DFT results

Crystal	Symmetry	System	Method	Remark	Result
Au2ZnSn2	P21/m	-	DFT (r2SCAN)	-	Vzz at the Zn nucleus 6.26 ×10²¹ V/m²; EFG asymmetry (Zn) 0.36; Zn quadrupolar coupling magnitude 18.5 MHz; highest nuclear quadrupole resonance frequency of zinc 5.41 MHz
IrTiZn₂	P2₁/m, monoclinic	-	DFT (r2SCAN)	-	Drude plasma energy ħΩ_p 3.92 eV; root-mean-square Fermi velocity 4.76 ×10⁵ m/s; electrical resistivity times electron MFP 16.7 ×10⁻¹⁶ Ω m²; minimum plasma frequency 2.82 eV; plasma frequency along the direction where it is highest 5.21 eV; ρλ along the most favorable axis 11.0 ×10⁻¹⁶ Ω m²
RuY₄Zn	C2/c, monoclinic	-	DFT (r2SCAN)	-	NN Y–Ru separation 2.73 Å; NN Y–Zn separation 3.05 Å
Zn6Ga8Al	P-31m	-	DFT (r2SCAN)	-	density of electronic states at εF 0.31 per eV per atom
AlCu₂InS₄	I-42m, tetragonal	holes	r²SCAN+SOC	The undoped crystal's own electrons and holes change the coefficient by 10 μV/K or more up to 10¹⁸ per cm³ at 900 K, and the second set's often at heavier doping and lower temperature too. Those values hang on the gap, and on giving electrons and holes the same relaxation time. r2SCAN usually makes a gap too narrow. HSE06 gives these bands a gap of 1.75 eV	Seebeck coefficient S at room temperature and doping concentration 1e+18 cm⁻³ 576 μV K⁻¹; Seebeck coefficient S at room temperature and doping concentration 1e+19 cm⁻³ 381 μV K⁻¹; Seebeck coefficient S at room temperature and doping concentration 1e+20 cm⁻³ 204 μV K⁻¹; Seebeck coefficient S at room temperature and doping concentration 1e+21 cm⁻³ 84 μV K⁻¹
pyrochlore yttrium pyrogermanate	-	-	DFT (r2SCAN)	-	frequency of the highest polar LO mode 711 cm-1
Al₉Ir₃Sc₂	Cmcm, orthorhombic	-	DFT (r2SCAN)	-	density of electronic states at εF 0.33 per eV per atom
Al₃Os₂	I4/mmm, tetragonal	-	DFT (r2SCAN)	-	r2SCAN electron-phonon resistivity at room temperature in the lowest-resistivity direction 10.03 micro-ohm cm; ratio of the largest to the smallest principal resistivity calculated with r2SCAN 4.14; Ziman resistivity ρe-ph at T = 77 K (r²SCAN) 1.89 micro-ohm cm; temperature coefficient of the phonon-limited resistivity at room temperature in r2SCAN 0.381 % per K; r2SCAN Drude scattering time τ at room temperature 18.8 fs; unscreened plasma frequency ωp from the r²SCAN functional 4.40 eV
S₅Se₃Sn₃V	Pm, monoclinic	-	rVV10	-	density of electronic states g(E) within roughly 0.4 eV on either side of the Fermi level 0.314 states/eV per atom; spin polarization near the Fermi level 35.02 %; G_Hill 15.82 GPa; Young's modulus E in the Hill approximation 40.48 GPa; largest atomic spin magnetic moment 0.641 μ_B; ν (Hill average) 0.279
BiO₂Se	Pc, monoclinic	-	r²SCAN+rVV10	-	magnetization M 0.00 μB per atom
C₁₄H₁₁NO₄S	P-1, triclinic	-	r²SCAN+rVV10	-	me* at 6° from a 3.3 m₀; electron effective mass at 15° from the normal to the ac plane 22 m₀
C8H8Cl2CoN4	I4122	-	r²SCAN+rVV10 shifted to the HSE06 gap	-	direct absorption edge (α = 1 μm⁻¹) 3.85 eV; theoretical offset of the absorption onset above the band gap 0.20 eV; direct absorption edge (α = 10 μm⁻¹) 4.50 eV; α at 589 nm (direct transitions only) 0.00 per μm; ideal solar cell efficiency η (thickness L = 0.5 μm, direct absorption) 0.2 %
F₆In₂Ti	C2/m, monoclinic	-	WC	-	theoretical band gap 1.56 eV
Fe₂Pd₂Sc₃Zr	I4mm, tetragonal	-	DFT (r2SCAN)	-	formation energy per atom -0.43 eV per atom
GaN/Ta₀.₉Er₀.₁O₂.₄ interface	-	-	DFT (r2SCAN)	a learned potential made the glass	ρ (insulator) 7.210 g/cm³; ion-clamped dielectric constant of the insulator 3.895
In₂Mg₃Pd₂	R-3m, rhombohedral	-	DFT (r2SCAN)	-	formation energy per atom -0.50 eV per atom